Simulation summary

r²SCAN run on RbCaZrF₇ (space group Cmcm, no. 63) finished: cell volume V (40 atoms) = 654.8 Å³
BLYP run on 1T-ZrSe₂ (space group P3̄m1, no. 164) (remark: it relaxed far from the starting structure) finished: cell volume V (3 atoms) = 148.4 Å³, volume per atom = 49.46 Å³
r²SCAN run on 1T-Sc₂CCl₂ (space group P3̄m1, no. 164) finished: cell volume V = 93.70 Å³, number of atoms in the cell = 5
GGA-PBE run on Cs₂CeI₆ (space group Fm3̄m, no. 225) finished: cell volume V (36 atoms) = 1828 Å³
PET-OMat-S (machine-learned potential) run on TaNbP2 (space group C2) finished: cell volume V = 384.9 Å³, number of atoms in the cell = 24
r²SCAN run on Cu₂TiF₆ (space group P3̄1m, no. 162) finished: cell volume V = 105.6 Å³, number of formula units Z = 1, volume per atom = 11.74 Å³
r²SCAN run on Zr2AgSi (space group P4/mmm) finished: cell volume V (4 atoms) = 74.03 Å³, volume per atom = 18.51 Å³
PET-OMAD-S (machine-learned potential) run on Sc₃RuIr₂P₃ (space group Amm2, no. 38) finished: cell volume V (18 atoms) = 264.9 Å³
HSE06 run on Na2LiCoH6 (space group Fm-3m) finished: cell volume V (Z = 4) = 343.1 Å³
LDA run on NbW₂Mo₃ (space group C2/m, no. 12) finished: cell volume V (Z = 2) = 185.6 Å³
GGA-PBE run on Li₂MgSi₂O₆ (space group R3̄, no. 148) finished: cell volume V (hexagonal axes, Z = 3) = 347.2 Å³
r²SCAN run on Tc₃RuO (space group P3̄m1, no. 164) finished: cell volume V = 132.5 Å³, number of formula units Z = 2
r²SCAN run on BaSrNb2O6 (space group Fm-3m) finished: cell volume V = 539.1 Å³, number of formula units Z = 4
HSE06 run on Ba₂TaO₄ (space group I4/mmm, no. 139) finished: cell volume V (14 atoms) = 223.8 Å³
rigid-ion Morse (force field) run on wurtzite MgO (space group P63mc) finished: cell volume V = 48.24 Å³, number of atoms in the cell = 4
PET-MAD-S 1.6 (machine-learned potential) run on BeAg₂HfS₄ (space group I4̄2m, no. 121) finished: cell volume V = 338.7 Å³, number of atoms in the cell = 16
PBE+U run on Eu₃Rh₉Pb₃Ge₂ (space group P6̄2m, no. 189) finished: cell volume V (17 atoms) = 321.3 Å³
r²SCAN+SOC run on TiTa₂Nb₂ (space group C2/m, no. 12) finished: cell volume V = 178.3 Å³, number of atoms in the cell = 10
r²SCAN run on K₂Se₂O₇ (space group C2/c, no. 15) finished: cell volume V (Z = 4) = 723.4 Å³
PET-OMat-S (machine-learned potential) run on Ir₄GeSi (space group R3̄m, no. 166) finished: cell volume V (hexagonal axes) = 281.7 Å³, number of formula units Z = 3
r²SCAN run on BaZn₂GaSn (space group I4mm, no. 107) finished: cell volume V = 238.0 Å³, number of atoms in the cell = 10
r²SCAN+rVV10 run on NiRh₂Sb₃ (space group P6₃/mcm, no. 193) finished: cell volume V (12 atoms) = 220.8 Å³, volume per atom = 18.40 Å³
LDA run on rock-salt HfN (space group Fm-3m) finished: cell volume V = 89.43 Å³, number of atoms in the cell = 8
r²SCAN run on InAl3N4 (space group Amm2) finished: cell volume V = 186.0 Å³, number of atoms in the cell = 16
r²SCAN run on FeAl₂ (space group Fm3̄m, no. 225) finished: cell volume V (12 atoms) = 194.3 Å³
r²SCAN+rVV10 run on Rb3Mo2Br9 (space group P63/mmc) finished: cell volume V = 867.4 Å³, number of formula units Z = 2
GGA-PBE run on Ba₂InTaO₆ (space group P4/mmm, no. 123) finished: cell volume V (Z = 1) = 149.2 Å³
r²SCAN run on Cs₂PbGe (space group P4̄2c, no. 112) finished: cell volume V (64 atoms) = 2950 Å³, volume per atom = 46.10 Å³
HISS run on Ba₂MgAgAu₄Zn₄ (space group C2/m, no. 12) finished: cell volume V = 546.1 Å³, number of atoms in the cell = 24
r²SCAN run on BP (space group R3̄m, no. 166) finished: cell volume V (hexagonal axes, 12 atoms) = 140.1 Å³
GGA-PBEsol run on Mg₃ZnSTeSe₂ (space group Amm2, no. 38) finished: cell volume V = 413.2 Å³, number of formula units Z = 2
r²SCAN run on Y2MgGeO6 (space group Pmc21) finished: cell volume V = 250.4 Å³, number of atoms in the cell = 20